Crystal  Symmetry  Functional  Result  experiment
magnesium tetraboride (MgB4)  Pnma  r²SCAN+rVV10  rigidity modulus 119 GPa; Young's modulus of elasticity 289 GPa  -
Ge1 Li2 Zn1  F-43m  r2SCAN  rigidity modulus 48.9 GPa; Young's modulus of elasticity 114 GPa; lateral contraction ratio ν 0.16; mass density 4.45 g cm⁻³; bulk modulus 56.2 GPa; universal anisotropy factor A_U 0.95  Ge1 Li2 Zn1 (low-temperature β, Li2ZnSi type, P-3m1): density = 3.77 g/cm³ (X-ray density, X-ray diffraction)
protactinium pentafluoride (PaF5)  I4/m  r²SCAN+rVV10  rigidity modulus 16.5 GPa; Young's modulus of elasticity 42.0 GPa; lateral contraction ratio ν 0.27; mass density 6.00 g cm⁻³; bulk modulus 23.8 GPa; universal anisotropy factor A_U 16  PaF5 (tetragonal, I-42d): density = 6.28 g/cm³
La2RuPt3P4  P-4m2  r2SCAN  rigidity modulus 62.9 GPa; Young's modulus of elasticity 166 GPa; lateral contraction ratio ν 0.32; mass density 10.2 g cm⁻³; bulk modulus 154 GPa; universal anisotropy factor A_U 0.31  -
Au1 Zn3 Zr1  P2_1/m  r2SCAN  rigidity modulus 49.9 GPa; Young's modulus of elasticity 132 GPa; lateral contraction ratio ν 0.32; mass density 9.93 g cm⁻³; bulk modulus 122 GPa; universal anisotropy factor A_U 0.97  -
AgInTeSe  Cc  r²SCAN+rVV10  rigidity modulus 13 GPa; Young's modulus of elasticity 36 GPa  -
Eu1 Hg1 Pb1  P6_3mc  r2SCAN  rigidity modulus 23.7 GPa; Young's modulus of elasticity 60.1 GPa; lateral contraction ratio ν 0.27; mass density 10.6 g cm⁻³; bulk modulus 41.3 GPa; universal anisotropy factor A_U 0.44  -
Ca5 Ga2 Mn4 O16 Sr1  Pm  r²SCAN+U  rigidity modulus 63.7 GPa; Young's modulus of elasticity 168 GPa; lateral contraction ratio ν 0.32; mass density 4.58 g cm⁻³; bulk modulus 152 GPa; universal anisotropy factor A_U 0.61  -
Sr2Ir3ZnGa4  P-4m2  r2SCAN  rigidity modulus 30.9 GPa; Young's modulus of elasticity 84.6 GPa; lateral contraction ratio ν 0.37; mass density 9.47 g cm⁻³; bulk modulus 106 GPa; universal anisotropy factor A_U 0.44  -
La3 Sb5 Zr1  P6_3/mcm  r²SCAN+rVV10  rigidity modulus 38 GPa; Young's modulus of elasticity 95 GPa  -
Hf1 N2 Zn1  Pna2_1  r2SCAN  rigidity modulus 50.7 GPa; Young's modulus of elasticity 137 GPa  -
Ni5 Te1  P-62m  r2SCAN  rigidity modulus 61.5 GPa; Young's modulus of elasticity 166 GPa; lateral contraction ratio ν 0.35; mass density 9.78 g cm⁻³; bulk modulus 181 GPa; universal anisotropy factor A_U 0.14  -